Simulation summary

Sr2Pd4AuGa3 in P-4m2 was studied in DFT (r2SCAN) (remark: metallic, and in good metals electrons carry most of the heat), where its bulk-to-shear modulus ratio equals 6.01, its longitudinal sound velocity equals 3.63 km/s, its transverse acoustic velocity equals 1.34 km/s, its Debye-averaged speed of sound equals 1.52 km/s, its θD equals 166 K and its glass limit of κ_lat equals 0.47 W m-1 K-1.

ThBC in P4122 was studied in DFT (r2SCAN) (remark: metallic, and in good metals electrons carry most of the heat), where its bulk-to-shear modulus ratio equals 1.74, its longitudinal sound velocity equals 5.04 km/s, its transverse acoustic velocity equals 2.88 km/s, its Debye-averaged speed of sound equals 3.20 km/s, its θD equals 384 K and its glass limit of κ_lat equals 0.98 W m-1 K-1.

Within r²SCAN+U, orthorhombic Ba2CoF6 in Cmce, #64 is found to have a bulk-to-shear modulus ratio of 2.92, a longitudinal sound velocity of 4.46 km/s, a transverse acoustic velocity of 2.16 km/s, a Debye-averaged speed of sound of 2.43 km/s, a θD of 283 K and a glass limit of κ_lat of 0.75 W m-1 K-1.

Within DFT (r2SCAN), tetragonal Ba3YMg4 in P4/mmm, #123 (remark: metallic, and in good metals electrons carry most of the heat) is found to have a bulk-to-shear modulus ratio of 1.52, a longitudinal sound velocity of 3.46 km/s, a transverse acoustic velocity of 2.05 km/s, a Debye-averaged speed of sound of 2.27 km/s, a θD of 202 K and a glass limit of κ_lat of 0.37 W m-1 K-1.

thiospinel CuFeCr4S8 was studied in DFT (r2SCAN), where its bulk-to-shear modulus ratio equals 2.06, its longitudinal sound velocity equals 6.26 km/s, its transverse acoustic velocity equals 3.40 km/s, its Debye-averaged speed of sound equals 3.79 km/s, its θD equals 436 K and its glass limit of κ_lat equals 1.1 W m-1 K-1.

trigonal Ba2LaSe3 in P-3m1, #164 was studied in r²SCAN+rVV10 (remark: metallic, and in good metals electrons carry most of the heat), where its bulk-to-shear modulus ratio equals 1.79, its longitudinal sound velocity equals 4.03 km/s, its transverse acoustic velocity equals 2.28 km/s, its Debye-averaged speed of sound equals 2.53 km/s, its θD equals 236 K and its glass limit of κ_lat equals 0.47 W m-1 K-1.

NiRh6Al5 in Cmmm was studied in DFT (r2SCAN) (remark: metallic, and in good metals electrons carry most of the heat), where its bulk-to-shear modulus ratio equals 1.89, its longitudinal sound velocity equals 6.53 km/s, its transverse acoustic velocity equals 3.64 km/s, its Debye-averaged speed of sound equals 4.05 km/s, its θD equals 512 K and its glass limit of κ_lat equals 1.4 W m-1 K-1.

Within r²SCAN+rVV10, triclinic C26H14Cl2N2O4 in P-1, #2 is found to have a bulk-to-shear modulus ratio of 1.95, a longitudinal sound velocity of 5.12 km/s, a transverse acoustic velocity of 2.82 km/s, a Debye-averaged speed of sound of 3.15 km/s, a θD of 428 K and a glass limit of κ_lat of 1.2 W m-1 K-1.

Cu5MgO8 in F-43m was studied in DFT (r2SCAN), where its bulk-to-shear modulus ratio equals 2.73, its longitudinal sound velocity equals 6.95 km/s, its transverse acoustic velocity equals 3.44 km/s, its Debye-averaged speed of sound equals 3.87 km/s, its θD equals 533 K and its glass limit of κ_lat equals 1.7 W m-1 K-1.

triclinic Ca2AgCuF8 in P-1, #2 was studied in DFT (r2SCAN), where its bulk-to-shear modulus ratio equals 2.00, its longitudinal sound velocity equals 5.04 km/s, its transverse acoustic velocity equals 2.76 km/s, its Debye-averaged speed of sound equals 3.08 km/s, its θD equals 387 K and its glass limit of κ_lat equals 1.0 W m-1 K-1.

Within DFT (r2SCAN), rhombohedral Ti2AuN in R-3m, #166 (remark: metallic, and in good metals electrons carry most of the heat) is found to have a bulk-to-shear modulus ratio of 1.90, a longitudinal sound velocity of 5.83 km/s, a transverse acoustic velocity of 3.24 km/s, a Debye-averaged speed of sound of 3.61 km/s, a θD of 453 K and a glass limit of κ_lat of 1.2 W m-1 K-1.

Within DFT (r2SCAN), tetragonal RuPdAl2 in P4/mmm, #123 (remark: metallic, and in good metals electrons carry most of the heat) is found to have a bulk-to-shear modulus ratio of 1.85, a longitudinal sound velocity of 6.49 km/s, a transverse acoustic velocity of 3.64 km/s, a Debye-averaged speed of sound of 4.05 km/s, a θD of 505 K and a glass limit of κ_lat of 1.3 W m-1 K-1.

Within r²SCAN+rVV10, monoclinic La4Te2SeS in P2/m, #10 (remark: metallic, and in good metals electrons carry most of the heat) is found to have a bulk-to-shear modulus ratio of 2.07, a longitudinal sound velocity of 4.21 km/s, a transverse acoustic velocity of 2.28 km/s, a Debye-averaged speed of sound of 2.55 km/s, a θD of 244 K and a glass limit of κ_lat of 0.50 W m-1 K-1.

monoclinic CsGaHP3O10 in P2/c, #13 was studied in DFT (r2SCAN), where its bulk-to-shear modulus ratio equals 1.97, its longitudinal sound velocity equals 4.94 km/s, its transverse acoustic velocity equals 2.72 km/s, its Debye-averaged speed of sound equals 3.03 km/s, its θD equals 370 K and its glass limit of κ_lat equals 0.97 W m-1 K-1.

Within r²SCAN+rVV10, hexagonal CsDyS2 in P6_3/mmc, #194 is found to have a bulk-to-shear modulus ratio of 1.68, a longitudinal sound velocity of 4.06 km/s, a transverse acoustic velocity of 2.34 km/s, a Debye-averaged speed of sound of 2.60 km/s, a θD of 254 K and a glass limit of κ_lat of 0.52 W m-1 K-1.

orthorhombic FePS in Pmn2_1, #31 was studied in DFT (r2SCAN) (remark: metallic, and in good metals electrons carry most of the heat), where its bulk-to-shear modulus ratio equals 1.13, its longitudinal sound velocity equals 8.12 km/s, its transverse acoustic velocity equals 5.17 km/s, its Debye-averaged speed of sound equals 5.68 km/s, its θD equals 711 K and its glass limit of κ_lat equals 1.8 W m-1 K-1.